Simulation summary

Ti3Ni3InGa2 (space group Amm2) by GGA-PBEsol => density of states within about 0.4 eV of the Fermi level 0.645 states/eV per atom, shear modulus (Hill average) 66.94 GPa, Young's modulus (Hill average) 175.2 GPa, highest zone-centre vibration of the computed cell 281.0 cm⁻¹, energy of mixing from TiNiGa and TiNiIn in the P-62m structure 4.011 meV/atom, Poisson's ratio (Hill average) 0.309
iridium monoboride (IrB) (space group F-43m) by r²SCAN => volume 13 Å³ per atom
ordered Cd0.5Zn0.5GeAs2(001) surface (space group I-4), a half layer of As termination above ZnGe, from the bulk band edges by r²SCAN => surface ionization energy 5.2 eV
Ni3AuGa2 (space group P4/mmm) by r²SCAN => unscreened plasma energy of free electrons 5.96 eV, least unscreened plasma energy over polarisations 5.53 eV, lowest plasmon 13.57 eV, plasmonic quality −ε1/ε2 at 633 nm 0.54, sunlight absorbed by an opaque piece 37 %, daylight through a 10 nm film 36 %
Mg6RhBi2 (space group P-62m) by r²SCAN => absorption of a small sphere in water (400 to 700 nm) 17 μm²/μm³, absorption of a small sphere in water (700 to 1350 nm) 7.4 μm²/μm³
Sc5InGe2 (space group I4/mcm) by r²SCAN => mean Bader basin volume (Sc) 13.8 Å³, mean Bader basin volume (In) 41.6 Å³, mean Bader basin volume (Ge) 29.7 Å³
Sc3Sb2Te (space group P-3m1) by HSE12 => density of states within about 0.2 eV of the Fermi level 0.292 states/eV per atom
CrNi2Rh (space group P4/mmm) by r²SCAN => site moments (Cr) 2.63 μB, site moments (Ni) -0.56 μB, site moments (Rh) -0.43 μB
Zr3Si2 on Si(001), with segregated Be by r²SCAN => interface energy 0.86 J/m²
ordered In0.75Al0.25P0.5As0.5 (space group Amm2), uniaxial [001] strain of +1.5% by r²SCAN+D3(BJ) => energy relative to the unstrained cell 1.112 meV/atom, uniaxial stress, positive in tension 0.957 GPa
orthorhombic strontium tin oxide (space group Pnma), Cl_i by r²SCAN, against HSE06's band edges => defect's donor level, below the conduction-band bottom 1.44 eV, defect's deepest level, from the nearer band edge 1.44 eV
cubic indium sesquioxide, Mg_In-C_O associate by HSE (remark: C_O–Mg_In(+5) may not be converged; C_O(+6) may not be converged) => binding energy (positive if they attract) (C_O(+6) + Mg_In(-1) → C_O–Mg_In(+5)) 3.41 eV